Simulation summary

Ni2FeSe4 (space group C2/m, No. 12) / r2SCAN / plasma frequency 3.03 eV / Fermi velocity vF (rms) 3.74 ×10⁵ m/s / ρ0λ product 22.5 ×10⁻¹⁶ Ω m² / smallest principal plasma frequency 2.36 eV / largest principal value of ωp 3.60 eV / ρλ along the most favorable axis 17.2 ×10⁻¹⁶ Ω m²
Sr2IrCu3Ge4 (space group P-4m2, No. 115) / r2SCAN / plasma frequency 5.03 eV / Fermi velocity vF (rms) 6.60 ×10⁵ m/s / ρ0λ product 13.6 ×10⁻¹⁶ Ω m² / smallest principal plasma frequency 2.74 eV / largest principal value of ωp 5.85 eV / ρλ along the most favorable axis 10.2 ×10⁻¹⁶ Ω m²